1. monoclinic CuGa5S8 (C2): r²SCAN C44 43.7 GPa, C55 19.4 GPa, C66 44.0 GPa, C15 0.3 GPa, C25 0.0 GPa, C35 -0.2 GPa
2. orthorhombic NbVMn (Imma): r²SCAN C44 77.2 GPa, C55 79.9 GPa, C66 89.5 GPa
3. tetragonal Ag2ZnAlSe4 (I-4): r2SCAN+rVV10 C11 75.6 GPa, C12 62.4 GPa, C13 54.8 GPa, C33 65.3 GPa, C44 16.1 GPa, C66 24.1 GPa
4. Ca3Ag3Zn8 (Immm): r²SCAN C11 108 GPa, C12 49.9 GPa, C13 42.5 GPa, C22 84.8 GPa, C23 51.8 GPa, C33 106 GPa
5. orthorhombic Sr2InRhO5 (Cmc2_1): r²SCAN C44 49.4 GPa, C55 17.2 GPa, C66 47.0 GPa
6. monoclinic Ho7Au2Te2 (C2/m): r²SCAN C44 39.3 GPa, C55 34.9 GPa, C66 40.8 GPa, C15 -0.4 GPa, C25 1.2 GPa, C35 1.2 GPa